r2SCAN with hybrid band edges gives GaN covered by a-Mg2Pr2O5 (remark: a learned potential made the glass; this method failed a lab check: barrier for electrons; 4f levels left out) a conduction band offset (barrier for electrons) of 1.213 eV.
r2SCAN with HSE06 band edges predicts that the GaN(0001)–ScNiSi interface (remark: this method failed its lab check) has a ΦBn of 1.12 eV and a ΦBp of 2.04 eV.
r2SCAN with HSE06 band edges predicts that the Si(110)–NiSi interface, with segregated Au (remark: this method failed its lab check) has a ΦBn of 0.59 eV and a ΦBp of 0.53 eV.
r2SCAN with HSE06 band edges predicts that the CdZnTe2(001)–Cd interface (remark: this method failed a lab check: a barrier's change between two contacts on one III–V crystal; this method failed a lab check: a barrier's change between two nitrides or other such compounds on Si or Ge) has a ΦBn of 0.47 eV and a ΦBp of 1.01 eV.
r2SCAN with HSE06 band edges predicts that Pd3Pb on β-Ga2O3(001) (remark: this method failed its lab check) has a ΦBn of 1.05 eV and a ΦBp of 3.14 eV.
r2SCAN+rVV10 with HSE06 band edges gives tetragonal Mo2N(001) deposited on α-GaGeTe(0001) (remark: this method failed a lab check: a barrier's change between two metals on one substrate) a ΦBn of 0.388 eV and a ΦBp of 0.416 eV.
r2SCAN with HSE06 band edges gives the Si(111)–Y3Si5 interface (remark: this method failed its lab check) a ΦBn of 0.19 eV and a ΦBp of 0.93 eV.
r2SCAN with HSE06 band edges gives the 4H-SiC(000-1)–TaB interface (remark: this method failed its lab check) a ΦBn of 1.39 eV and a ΦBp of 1.75 eV.
r2SCAN+rVV10 with HSE06 band edges predicts that P63/mmc Ti2AlC(0001) on I-42d MgGeP2(110) (remark: this method failed a lab check: a barrier's change between two metals on one substrate) has a ΦBn of 0.63 eV and a ΦBp of 1.46 eV.
r2SCAN+rVV10 with HSE06 band edges gives I4/mcm V5Si3(100) on F-43m GaN(110) (remark: this method failed a lab check: a barrier's change between two metals on one substrate) a ΦBn of 0.982 eV and a ΦBp of 2.02 eV.
r2SCAN+rVV10 with HSE06 band edges gives Au(111) on ZrSiO4(100) (zircon structure) a ΦBn of 2.36 eV.
r2SCAN+rVV10 with HSE06 band edges predicts that a Nb(110) coating on NaF(001) has a ΦBn of 2.24 eV.
r2SCAN with HSE06 band edges gives the AlN(0001)–ZrCu5 interface (remark: this method failed its lab check) a ΦBn of 3.12 eV and a ΦBp of 2.49 eV.
r2SCAN with HSE06 band edges predicts that the InGaAs2(001)–Ti interface (remark: this method failed a lab check: a barrier's change between two contacts on one III–V crystal; this method failed a lab check: a barrier's change between two nitrides or other such compounds on Si or Ge) has a ΦBn of -0.191 eV and a ΦBp of 0.710 eV.
r2SCAN+rVV10 with HSE06 band edges predicts that orthorhombic V2B3(010) deposited on t-HfO2(100) (remark: this method failed a lab check: a barrier's change between two metals on one substrate) has a ΦBn of 2.33 eV and a ΦBp of 3.97 eV.
r2SCAN with HSE06 band edges predicts that the GaN(0001)–VIr interface (remark: this method failed its lab check) has a ΦBn of 1.15 eV and a ΦBp of 2.01 eV.
r2SCAN+rVV10 with HSE06 band edges gives face-centered cubic Ag(100) deposited on cubic RbH(100), lattice match 2 (remark: this method failed a lab check: a barrier's change between two metals on one substrate) a ΦBn of 0.749 eV and a ΦBp of 3.15 eV.
r2SCAN+rVV10 with HSE06 band edges predicts that tetragonal FePt(001) deposited on orthorhombic As2O5(100) (remark: this method failed a lab check: a barrier's change between two metals on one substrate) has a ΦBn of 0.52 eV and a ΦBp of 3.26 eV.
r2SCAN with HSE06 band edges gives Tb on Ga2AsSb(001) (remark: this method failed a lab check: a barrier's change between two contacts on one III–V crystal; this method failed a lab check: a barrier's change between two nitrides or other such compounds on Si or Ge; 4f levels left out) a ΦBn of -0.239 eV and a ΦBp of 0.650 eV.
r2SCAN+rVV10 with HSE06 band edges predicts that a CoAl(110) coating on MgSiN2(100) has a ΦBn of 3.01 eV.
r2SCAN with HSE06 band edges gives Ru2Si on GaSb(001) (remark: this method failed a lab check: a barrier's change between two contacts on one III–V crystal; this method failed a lab check: a barrier's change between two nitrides or other such compounds on Si or Ge) a ΦBn of 0.383 eV and a ΦBp of 0.155 eV.
r2SCAN+rVV10 with HSE06 band edges gives Fm-3m CoSi2(110) on P-4m2 Si3Ge(112) [diamond structure (110)] (remark: this method failed a lab check: a barrier's change between two metals on one substrate) a ΦBn of 0.383 eV and a ΦBp of 0.442 eV.
r2SCAN+rVV10 with HSE06 band edges gives orthorhombic RuB2(110) deposited on chalcopyrite MgGeAs2(110) (remark: this method failed a lab check: a barrier's change between two metals on one substrate) a ΦBn of 0.642 eV and a ΦBp of 0.871 eV.
r2SCAN+rVV10 with HSE06 band edges gives monolayer GaTe on Ag(111) (remark: this method failed a lab check: a barrier's change between two contacts, against spectra) a ΦBn of 0.449 eV and a ΦBp of 1.673 eV.
r2SCAN+rVV10 with HSE06 band edges predicts that Pnma CoB(210) on C2/m Al2O3(100) (remark: this method failed a lab check: a barrier's change between two metals on one substrate) has a ΦBn of 2.96 eV and a ΦBp of 3.68 eV.
r2SCAN+rVV10 with HSE06 band edges gives an Au(001) coating on LaOBr(001) a ΦBn of 2.04 eV.
r2SCAN+rVV10 with HSE06 band edges predicts that monolayer SnS2 on TaSe2 (remark: this method failed a lab check: a barrier's change between two contacts, against spectra) has a ΦBn of 0.621 eV and a ΦBp of 1.842 eV.
r2SCAN with HSE06 band edges predicts that K on Si(110) has a ΦBn of 0.689 eV and a ΦBp of 0.430 eV. In experiments on K on Si, the Schottky barrier for electrons is 0.73 eV ((111) face, 80 K, n-type Si, polycrystalline metal, UHV cleaved, C-V).
r2SCAN+rVV10 with HSE06 band edges gives a Tl(0001) coating on B2O3(01−11) a ΦBn of 2.40 eV.
r2SCAN with HSE06 band edges gives Li on Ga2AsSb(110) (remark: this method failed a lab check: a barrier's change between two contacts on one III–V crystal; this method failed a lab check: a barrier's change between two nitrides or other such compounds on Si or Ge) a ΦBn of -0.35 eV and a ΦBp of 0.76 eV.
r2SCAN+rVV10 with HSE06 band edges gives Pm-3m ZrRu(110) on I-42m Zr3GeO8(101), fit 2 (remark: this method failed a lab check: a barrier's change between two metals on one substrate) a ΦBn of 1.22 eV and a ΦBp of 4.49 eV.
r2SCAN gives H as an interstitial at the interface of C54-TiSi2(311) on Si(111) (1.3×10¹⁴ per cm²) (remark: an idealized interface; this method failed its lab check) an n-type Schottky barrier height of 0.26 eV and a φB,p of 0.52 eV.